Calculated properties

GeOs (P2₁3, #198)
functional: HSEsol
median of the energy distribution of optical transitions: 3.708 eV

amorphous Si72Y28 oxynitride with 54% N
functional: r²SCAN
remark: a learned potential made the glass
zero-frequency dielectric constant: 11.606